Compound; Symmetry; Case; Functional; Result; observed
AuBaO2; C2/m, #12; -; HSE06+BSE; binding energy of the lowest direct exciton 1.136 eV; -
CdI2-type S2Si; P-3m1, #164; pressure: 3 GPa; HSE06+BSE; "binding energy of the lowest direct exciton 0.239 eV; refractive index at 589 nm with excitons 2.895"; -
F6RaSn; R-3, #148; pressure: 3 GPa; HSE06+BSE; "binding energy of the lowest direct exciton 2.046 eV; energy of the lowest bright exciton 6.248 eV; refractive index at 589 nm with excitons 1.614"; -
Na2O6SeZr; R-3, #148; ε_biax = +1% in the (0001) plane; HSE06+BSE; "binding energy of the lowest direct exciton 0.517 eV; refractive index at 589 nm with excitons 2.046"; -
C10H6Tl2F4N4; C2/m; -; HSE06+BSE; binding energy of the lowest direct exciton 1.208 eV; -
Ba2F6Mg; I4/mmm, #139; shear strain of +2.25% between the [001] and [100] directions; HSE06+BSE; "binding energy of the lowest direct exciton 1.308 eV; refractive index at 589 nm with excitons 1.621"; -
MgF2; Pa-3; at 8 GPa; HSE06+BSE; "binding energy of the lowest direct exciton 1.476 eV; energy of the lowest bright exciton 8.458 eV; refractive index at 589 nm with excitons 1.455"; MgF2 (P42/mnm) at ambient pressure: refractive index = 1.38 (approximate)
Hf7O16Pb2; R-3, #148; -; HSE06+BSE; "binding energy of the lowest direct exciton 0.414 eV; energy of the lowest bright exciton 4.474 eV; refractive index at 589 nm with excitons 2.327"; -